Simulation summary

PmPo in Fm-3m / r2SCAN+rVV10 / electrons per atom (filled shells, Pm 5d): 2.3 / band centre from the Fermi level (filled shells, Pm 5d): -3.00 eV / electrons per atom (filled shells, Po 6p): 4.4 / band centre from the Fermi level (filled shells, Po 6p): -4.23 eV
SrWO4 in Cmc21 / PBEsol / energy of formation: -2.65 eV per atom [lab value: SrWO4 (tetragonal, I41/a): formation enthalpy = -1639.7 kJ/mol (298 K)]